With DFT-PBEsol, we obtain for a neutral arsenic-on-bismuth antisite in Bi2Ti6As in P31m, No. 157 (27-atom supercell, referenced to the pure elements) an energy of formation of -1.57 eV.
With SevenNet-0 (machine-learned potential), we obtain for a neutral scandium-on-molybdenum antisite (next to 6 Mo and 2 Sc) in Mo5Sc in Cmmm, No. 65 (36-site supercell, μ_Sc at the Sc-rich limit) an energy of formation of -0.11 eV.
With PET-OMat-S (machine-learned potential), we obtain for a neutral cadmium-on-zinc antisite in Sn2Zn3CdO8 in R-3m, No. 166 (28-atom supercell, referenced to the pure elements) an energy of formation of 0.85 eV.
Calculations on a neutral Cd vacancy (site 2 of 5) in Cd5ZnS6 in Pm (24-atom cell, from the pure elements) with DFT-r2SCAN yield an energy of formation of 4.47 eV.
With DFT-HSE06, we obtain for a neutral tellurium-on-sulfur antisite (site 3 of 3) in Pb8S5SeTe2 in P2/m, No. 10 (32-atom supercell, referenced to the pure elements) (remark: doubtful: it includes the strain energy of another functional's geometry) an energy of formation of 0.17 eV.
With DFT-HSE06, we obtain for a neutral In vacancy in Ni3InSn2 in P6/mmm (36-atom cell, from the pure elements) (remark: doubtful: it includes the strain energy of another functional's geometry) an energy of formation of 2.59 eV.
Calculations on a neutral Si vacancy in Ag2SiO3 in P212121 (Si-rich) with DFT-r2SCAN (remark: ends as Ag on Si's site beside a vacancy of Ag) yield an energy of formation of 11.21 eV.
With r2SCAN+U, we obtain for a neutral missing tungsten atom in WNbBa2O6 in Fm-3m, No. 225 (W-rich growth conditions) an energy of formation of 0.47 eV.
Calculations on a neutral Tl vacancy (site 2 of 2) in RbLaTl2I6 in R3 (30-atom cell, from the pure elements) with DFT-PBEsol (remark: doubtful) yield an energy of formation of 1.90 eV.
Calculations on neutral boron in an interstitial position in MgLa2CBi in P4/mmm, No. 123 (40-atom supercell, referenced to the pure elements) with AM05 (remark: doubtful: it includes the strain energy of another functional's geometry) yield an energy of formation of 2.13 eV.
Calculations on a neutral missing carbon atom in Ti6CN2 in P4_2/mnm, No. 136 (C-rich growth conditions) with DFT-r2SCAN yield an energy of formation of 2.58 eV.
With MACE-MPA-0 (machine-learned potential), we obtain for a neutral missing tantalum atom (next to 2 Au and 12 Ta) in Au2Ta3 in I4/mmm, No. 139 (25-site supercell, μ_Ta at the Ta-rich limit) an energy of formation of 2.87 eV.
Calculations on a neutral hafnium interstitial in HfZr3O8 in Pmm2, No. 25 (24-atom supercell, referenced to the pure elements) with MACE-MPA-0+D3(BJ) (machine-learned potential) yield an energy of formation of 3.46 eV.
Calculations on a neutral missing sulfur atom in MgAg2SiS4 in Pc, No. 7 (S-rich growth conditions) with r2SCAN+rVV10 yield an energy of formation of 2.71 eV.
Calculations on a neutral Ni-on-Fe antisite (next to 3 Co, 4 Fe, 3 Ni and 2 Pd) in Fe6Co2PdNi3 in P2/m (24-atom cell, from the pure elements) with PET-OMat-S (machine-learned potential) yield an energy of formation of -0.15 eV.
With DFT-HSE06, we obtain for a neutral missing indium atom (site 2 of 4) in Bi2SnIn9 in P4/mmm, No. 123 (24-atom supercell, referenced to the pure elements) (remark: doubtful: it includes the strain energy of another functional's geometry) an energy of formation of 0.26 eV.
With DFT-PBEsol, we obtain for a neutral missing vanadium atom (site 1 of 2) in WV2 in P6_3/mmc, No. 194 (36-site supercell, μ_V at the V-rich limit) an energy of formation of 2.08 eV.
With r2SCAN+SOC, we obtain for a neutral iridium-on-gallium antisite (site 1 of 2) in AlGa3Ir4 in P4/mmm, No. 123 (32-atom supercell, referenced to the pure elements) (remark: doubtful: it includes the strain energy of another functional's geometry) an energy of formation of 1.99 eV.
Calculations on a neutral missing germanium atom in SnGeSi2O8 in P2/m, No. 10 (48-atom supercell, referenced to the pure elements) with r2SCAN+rVV10 yield an energy of formation of 12.36 eV.
With DFT-r2SCAN, we obtain for a neutral missing silicon atom in La2SiO4Se in Pbcm, No. 57 (Si-rich growth conditions) an energy of formation of 8.02 eV.
Calculations on a neutral La-on-Ir antisite (site 3 of 3) in La2TiIr4P3 in P-4m2 (30-atom cell, from the pure elements) with SG4 (remark: doubtful: it includes the strain energy of another functional's geometry) yield an energy of formation of 4.39 eV.
With DFT-HSE06, we obtain for a neutral vanadium-on-aluminum antisite in AlCuV in I4mm, No. 107 (27-atom supercell, referenced to the pure elements) (remark: doubtful: it includes the strain energy of another functional's geometry) an energy of formation of 0.89 eV.
Calculations on a neutral missing carbon atom (next to 2 C) in GeSi8C3 in Pmm2, No. 25 (48-atom supercell, referenced to the pure elements) with PET-OMat-S (machine-learned potential) yield an energy of formation of 0.81 eV.
Calculations on a neutral indium-on-aluminum antisite (site 1 of 2) in Al2Ga5InSb8 in P1, No. 1 (32-atom supercell, referenced to the pure elements) with DFT-HSE06 (remark: doubtful: it includes the strain energy of another functional's geometry) yield an energy of formation of 0.28 eV.